formula & symmetry & theory & result \\
\hline
Sr$_{3}$Au$_{2}$Zn$_{2}$P$_{4}$ & P$\bar{3}$m1 & r2SCAN meta-GGA & field gradient Vzz (Zn) -1.52 ×10²¹ V/m²; field gradient's asymmetry (Zn) 0.00; quadrupole coupling size (Zn) 4.48 MHz; highest NQR line (Zn) 1.35 MHz \\
TlCeCr$_{2}$O$_{8}$ & C2/m & r²SCAN+U & field gradient Vzz (Tl) -10.4 ×10²¹ V/m²; field gradient's asymmetry (Tl) 0.17; field gradient Vzz (Cr) -1.68 ×10²¹ V/m²; field gradient's asymmetry (Cr) 0.86; quadrupole coupling size (Cr) 6.09 MHz; highest NQR line (Cr) 3.40 MHz \\